Task: estimate the DFT-PBE result for CaPd2PAs [P4mm].
Answer: cell volume 92.20 Å³ and number of atoms in the cell 5

Q: What does DFT-PBEsol give for Hg4SeTe3 [I-42m]?
A: The unit-cell volume is 529.4 Å³ and the number of formula units Z is 2.

Q: What does DFT-r2SCAN give for Cr4Pd intermetallic [Fmmm]?
A: The volume of the unit cell is 242.7 Å³ and the number of formula units Z is 4.

Q: What does DFT-PBEsol give for lithium barium antimonide (Li4BaSb2) [R-3m]?
A: The cell volume V (hexagonal axes) is 502.8 Å³, the number of atoms in the cell is 21 and the volume per atom is 23.94 Å³.